First-principles data

When ZnNiGeO4 (space group P4122) (at 300 K) is calculated with r2SCAN+U, the a-axis κph within one 100 nm crystallite is 8.4 W/mK, the κL along b in a single 100 nm grain is 8.4 W/mK and the lattice thermal conductivity κL of an individual 100 nm crystallite along the c axis is 8.9 W/mK.

We ran r2SCAN+U on CoO (space group R-3m) (at 600 K) and found that its a-axis κph within one 100 nm crystallite is 6.3 W/mK, its κL along b in a single 100 nm grain is 6.3 W/mK and its lattice thermal conductivity κL of an individual 100 nm crystallite along the c axis is 8.1 W/mK.

When CdCu2SiTeS3 (space group Cm, no. 8) (300 K) is calculated with DFT (r2SCAN), the a-axis κph within one 100 nm crystallite is 1.6 W/mK, the κL along b in a single 100 nm grain is 1.6 W/mK and the lattice thermal conductivity κL of an individual 100 nm crystallite along the c axis is 1.4 W/mK.

We ran r2SCAN+rVV10 on Sn3IrS8 (space group C2/m) (at 600 K) (remark: metallic, and in good metals electrons carry most of the heat; the lattice part leaves out scattering by electrons, so may be too high) and found that its a-axis κph within one 100 nm crystallite is 4.2 W/mK, its κL along b in a single 100 nm grain is 4.2 W/mK and its lattice thermal conductivity κL of an individual 100 nm crystallite along the c axis is 2.6 W/mK.

When GaInCu2S4 (space group I-42m, no. 121) (600 K) is calculated with DFT (r2SCAN), the a-axis κph within one 100 nm crystallite is 2.2 W/mK, the κL along b in a single 100 nm grain is 2.2 W/mK and the lattice thermal conductivity κL of an individual 100 nm crystallite along the c axis is 1.7 W/mK.

We ran DFT (r2SCAN) on SnSc3S6 (space group R-3, no. 148) (600 K) and found that its a-axis κph within one 100 nm crystallite is 1.4 W/mK, its κL along b in a single 100 nm grain is 1.4 W/mK and its lattice thermal conductivity κL of an individual 100 nm crystallite along the c axis is 1.6 W/mK.

We ran r2SCAN+U on SrFe2(SeO3)4 (space group P2/m) (at 600 K) and found that its a-axis κph within one 100 nm crystallite is 1.3 W/mK, its κL along b in a single 100 nm grain is 2.1 W/mK and its lattice thermal conductivity κL of an individual 100 nm crystallite along the c axis is 1.4 W/mK.

When SnCoMgO4 (space group Imma, no. 74) (600 K) is calculated with r2SCAN+U, the a-axis κph within one 100 nm crystallite is 5.1 W/mK, the κL along b in a single 100 nm grain is 7.0 W/mK and the lattice thermal conductivity κL of an individual 100 nm crystallite along the c axis is 5.0 W/mK.